DFT results

Q: What does r2SCAN + SOC give for holes in Ag2TiTeO6 [R3] (remark: The undoped crystal's own electrons and holes change the coefficient by 10 μV/K or more up to 10¹⁸ per cm³ at 900 K, and the second set's often at heavier doping and lower temperature too. Those values hang on the gap, and on giving electrons and holes the same relaxation time. r2SCAN usually makes a gap too narrow. HSE06 gives these bands a gap of 2.41 eV)?
A: The maximum PF/τ at room temperature is 27 ×10¹⁰ W/(m K² s), the maximum PF/τ at 600 K is 32 ×10¹⁰ W/(m K² s) and the maximum PF/τ at 900 K is 30 ×10¹⁰ W/(m K² s).

Q: What does HSE06 + SOC give for positive charge carriers (holes) in YCuOS [No. 129]?
A: The maximum PF/τ at room temperature is 14 ×10¹⁰ W/(m K² s), the maximum PF/τ at 600 K is 30 ×10¹⁰ W/(m K² s) and the maximum PF/τ at 900 K is 44 ×10¹⁰ W/(m K² s).

Task: estimate the r2SCAN + SOC result for electrons in SrZnCl4 [I41/a].
Answer: largest ratio of power factor to scattering time at room temperature with a thermopower of at least 100 μV/K in magnitude 3.5 ×10¹⁰ W/(m K² s)

Task: estimate the HSE06 + SOC result for holes in Pb2ZrTiO6 [Cm].
Answer: largest ratio of power factor to scattering time at room temperature with a thermopower of at least 100 μV/K in magnitude 3.6 ×10¹⁰ W/(m K² s) and largest ratio of power factor to scattering time at 600 K with a thermopower of at least 100 μV/K in magnitude 31 ×10¹⁰ W/(m K² s)

Q: What does HSE06 + SOC give for holes in Sr4Ti5Si4O22 [C2/m] (remark: The holes are so heavy that they may hop rather than move in bands, which the calculation assumes)?
A: The maximum PF/τ at room temperature is 4.4 ×10¹⁰ W/(m K² s), the maximum PF/τ at 600 K is 4.5 ×10¹⁰ W/(m K² s) and the maximum PF/τ at 900 K is 4.9 ×10¹⁰ W/(m K² s).

Q: What does r2SCAN + SOC give for holes in Li4P2S6 [P-3m1]?
A: The maximum PF/τ at room temperature is 8.1 ×10¹⁰ W/(m K² s), the maximum PF/τ at 600 K is 18 ×10¹⁰ W/(m K² s) and the maximum PF/τ at 900 K is 24 ×10¹⁰ W/(m K² s).

Task: estimate the r2SCAN + SOC result for electron transport in ZnPd2PtO6 [No. 65] (remark: The undoped crystal's own electrons and holes change the coefficient by 10 μV/K or more up to 10²⁰ per cm³ at 300 K, up to 10²¹ at 600 K and up to 10²¹ at 900 K, and the second set's often at heavier doping and lower temperature too. Those values, of which some even have their sign reversed, hang on the overlap, and on giving electrons and holes the same relaxation time. r2SCAN can close a real gap).
Answer: largest ratio of power factor to scattering time at room temperature with a thermopower of at least 100 μV/K in magnitude 11 ×10¹⁰ W/(m K² s)

Task: estimate the HSE06 + SOC result for positive charge carriers (holes) in SrGaAsO [No. 186].
Answer: largest ratio of power factor to scattering time at room temperature with a thermopower of at least 100 μV/K in magnitude 3.9 ×10¹⁰ W/(m K² s) and largest ratio of power factor to scattering time at 600 K with a thermopower of at least 100 μV/K in magnitude 21 ×10¹⁰ W/(m K² s)

Task: estimate the r2SCAN + SOC result for electron transport in K3AlO3 [No. 12].
Answer: maximum PF/τ at room temperature 2.8 ×10¹⁰ W/(m K² s), maximum PF/τ at 600 K 7.8 ×10¹⁰ W/(m K² s) and maximum PF/τ at 900 K 14 ×10¹⁰ W/(m K² s)

Q: What does r2SCAN + SOC give for electrons in PtS [P42/m] (remark: The undoped crystal's own electrons and holes change the coefficient by 10 μV/K or more up to 10¹⁹ per cm³ at 600 K and up to 10²⁰ at 900 K, and the second set's often at heavier doping and lower temperature too. Those values hang on the gap, and on giving electrons and holes the same relaxation time. r2SCAN usually makes a gap too narrow. HSE06 gives these bands a gap of 1.19 eV)?
A: The maximum PF/τ at room temperature is 6.7 ×10¹⁰ W/(m K² s), the maximum PF/τ at 600 K is 21 ×10¹⁰ W/(m K² s) and the maximum PF/τ at 900 K is 36 ×10¹⁰ W/(m K² s).

Task: estimate the HSE06 + SOC result for electron transport in Sn(SO3)2 [No. 14].
Answer: maximum PF/τ at 600 K 25 ×10¹⁰ W/(m K² s) and maximum PF/τ at 900 K 41 ×10¹⁰ W/(m K² s)

Task: estimate the HSE06 + SOC result for positive charge carriers (holes) in KNaSO4 [No. 156] (remark: The holes are so heavy that they may hop rather than move in bands, which the calculation assumes).
Answer: maximum PF/τ at room temperature 18 ×10¹⁰ W/(m K² s), maximum PF/τ at 600 K 19 ×10¹⁰ W/(m K² s) and maximum PF/τ at 900 K 18 ×10¹⁰ W/(m K² s)

Q: What does HSE06 + SOC give for electrons in K2TeCl6 [P21/c]?
A: The maximum PF/τ at room temperature is 6.1 ×10¹⁰ W/(m K² s), the maximum PF/τ at 600 K is 9.3 ×10¹⁰ W/(m K² s) and the maximum PF/τ at 900 K is 9.0 ×10¹⁰ W/(m K² s).

Task: estimate the r2SCAN + SOC result for positive charge carriers (holes) in Ba3Al2S6 [No. 15].
Answer: maximum PF/τ at room temperature 4.7 ×10¹⁰ W/(m K² s), maximum PF/τ at 600 K 7.5 ×10¹⁰ W/(m K² s) and maximum PF/τ at 900 K 9.4 ×10¹⁰ W/(m K² s)

Task: estimate the r2SCAN + SOC result for holes in K2AgAs [Cmcm].
Answer: maximum PF/τ at room temperature 13 ×10¹⁰ W/(m K² s), maximum PF/τ at 600 K 21 ×10¹⁰ W/(m K² s) and maximum PF/τ at 900 K 28 ×10¹⁰ W/(m K² s)

Q: What does HSE06 give for electron transport in HoOCl [No. 129]?
A: The maximum PF/τ at room temperature is 7.8 ×10¹⁰ W/(m K² s), the maximum PF/τ at 600 K is 38 ×10¹⁰ W/(m K² s) and the maximum PF/τ at 900 K is 79 ×10¹⁰ W/(m K² s).

Task: estimate the r2SCAN + SOC result for holes in CuAu-ordered GaAlN2 [P-4m2].
Answer: maximum PF/τ at room temperature 24 ×10¹⁰ W/(m K² s), maximum PF/τ at 600 K 69 ×10¹⁰ W/(m K² s) and maximum PF/τ at 900 K 110 ×10¹⁰ W/(m K² s)

Q: What does HSE06 + SOC give for electron transport in AgCuZrTe3 [No. 12]?
A: The maximum PF/τ at room temperature is 12 ×10¹⁰ W/(m K² s), the maximum PF/τ at 600 K is 20 ×10¹⁰ W/(m K² s) and the maximum PF/τ at 900 K is 27 ×10¹⁰ W/(m K² s).

Task: estimate the r2SCAN + SOC result for positive charge carriers (holes) in GaAlAsP [No. 160].
Answer: largest ratio of power factor to scattering time at room temperature with a thermopower of at least 100 μV/K in magnitude 9.8 ×10¹⁰ W/(m K² s) and largest ratio of power factor to scattering time at 600 K with a thermopower of at least 100 μV/K in magnitude 39 ×10¹⁰ W/(m K² s)

Q: What does r2SCAN + SOC give for positive charge carriers (holes) in Ag2MgP2S6 [No. 15]?
A: The maximum PF/τ at room temperature is 15 ×10¹⁰ W/(m K² s), the maximum PF/τ at 600 K is 33 ×10¹⁰ W/(m K² s) and the maximum PF/τ at 900 K is 42 ×10¹⁰ W/(m K² s).

Task: estimate the r2SCAN + SOC result for electron transport in Y3In3ZrSe8 [No. 166] (remark: The undoped crystal's own electrons and holes change the coefficient by 10 μV/K or more up to 10¹⁸ per cm³ at 300 K, up to 10¹⁹ at 600 K and up to 10²⁰ at 900 K, and the second set's often at heavier doping and lower temperature too. Those values, of which some even have their sign reversed, hang on the gap, and on giving electrons and holes the same relaxation time. r2SCAN usually makes a gap too narrow. HSE06 gives these bands a gap of 0.48 eV).
Answer: maximum PF/τ at room temperature 6.6 ×10¹⁰ W/(m K² s), maximum PF/τ at 600 K 14 ×10¹⁰ W/(m K² s) and maximum PF/τ at 900 K 26 ×10¹⁰ W/(m K² s)

Q: What does r2SCAN + SOC give for positive charge carriers (holes) in La3SbO7 [No. 63]?
A: The maximum PF/τ at room temperature is 7.7 ×10¹⁰ W/(m K² s), the maximum PF/τ at 600 K is 16 ×10¹⁰ W/(m K² s) and the maximum PF/τ at 900 K is 18 ×10¹⁰ W/(m K² s).

Q: What does r2SCAN + SOC give for electron transport in La2GeWO8 [No. 82]?
A: The maximum PF/τ at room temperature is 8.4 ×10¹⁰ W/(m K² s), the maximum PF/τ at 600 K is 12 ×10¹⁰ W/(m K² s) and the maximum PF/τ at 900 K is 12 ×10¹⁰ W/(m K² s).

Q: What does r2SCAN + SOC give for electrons in Mg2PdO4 [Imma] (remark: The undoped crystal's own electrons and holes change the coefficient by 10 μV/K or more up to 10¹⁸ per cm³ at 900 K, and the second set's often at heavier doping and lower temperature too. Those values hang on the gap, and on giving electrons and holes the same relaxation time. r2SCAN usually makes a gap too narrow. HSE06 gives these bands a gap of 2.47 eV)?
A: The maximum PF/τ at room temperature is 15 ×10¹⁰ W/(m K² s), the maximum PF/τ at 600 K is 39 ×10¹⁰ W/(m K² s) and the maximum PF/τ at 900 K is 60 ×10¹⁰ W/(m K² s).

Task: estimate the HSE06 + SOC result for holes in BiP5 [P21/m].
Answer: maximum PF/τ at room temperature 4.0 ×10¹⁰ W/(m K² s), maximum PF/τ at 600 K 11 ×10¹⁰ W/(m K² s) and maximum PF/τ at 900 K 17 ×10¹⁰ W/(m K² s)

Task: estimate the HSE06 + SOC result for electrons in NH4AgMoS4 [I-4].
Answer: largest ratio of power factor to scattering time at room temperature with a thermopower of at least 100 μV/K in magnitude 7.7 ×10¹⁰ W/(m K² s)

Q: What does r2SCAN + SOC give for electron transport in Sr4SnS5 [No. 79]?
A: The largest ratio of power factor to scattering time at room temperature with a thermopower of at least 100 μV/K in magnitude is 11 ×10¹⁰ W/(m K² s).

Q: What does r2SCAN + SOC give for electron transport in KAl(BH4)4 [No. 70]?
A: The maximum PF/τ at room temperature is 14 ×10¹⁰ W/(m K² s), the maximum PF/τ at 600 K is 31 ×10¹⁰ W/(m K² s) and the maximum PF/τ at 900 K is 40 ×10¹⁰ W/(m K² s).

Task: estimate the HSE06 + SOC result for holes in Mg2TaN3 [C2/m].
Answer: maximum PF/τ at room temperature 12 ×10¹⁰ W/(m K² s), maximum PF/τ at 600 K 36 ×10¹⁰ W/(m K² s) and maximum PF/τ at 900 K 61 ×10¹⁰ W/(m K² s)

Q: What does HSE06 + SOC give for electron transport in K2GeAs2 [No. 72]?
A: The maximum PF/τ at room temperature is 11 ×10¹⁰ W/(m K² s), the maximum PF/τ at 600 K is 32 ×10¹⁰ W/(m K² s) and the maximum PF/τ at 900 K is 50 ×10¹⁰ W/(m K² s).

Q: What does r2SCAN + SOC give for electron transport in CaTi2SnO6 [No. 38]?
A: The maximum PF/τ at room temperature is 11 ×10¹⁰ W/(m K² s), the maximum PF/τ at 600 K is 19 ×10¹⁰ W/(m K² s) and the maximum PF/τ at 900 K is 23 ×10¹⁰ W/(m K² s).

Task: estimate the r2SCAN + SOC result for positive charge carriers (holes) in IrBiP [No. 14] (remark: The undoped crystal's own electrons and holes change the coefficient by 10 μV/K or more up to 10¹⁸ per cm³ at 300 K, up to 10¹⁹ at 600 K and up to 10²⁰ at 900 K, and the second set's often at heavier doping and lower temperature too. Those values, of which some even have their sign reversed, hang on the gap, and on giving electrons and holes the same relaxation time. r2SCAN usually makes a gap too narrow. HSE06 gives these bands a gap of 0.44 eV).
Answer: maximum PF/τ at room temperature 15 ×10¹⁰ W/(m K² s), maximum PF/τ at 600 K 35 ×10¹⁰ W/(m K² s) and maximum PF/τ at 900 K 53 ×10¹⁰ W/(m K² s)